First-principles data

* A15 SnZr<sub>3</sub>: PBEsol resistivity ρ at 300 K 85.2 μΩ·cm